{"formula": "BaSrPb2O6", "sg": "P4/mmm, no. 123", "xc": "MACE-MPA-0 (machine-learned potential)", "unit cell volume [Å³]": 160.9, "number of atoms in the cell": 10}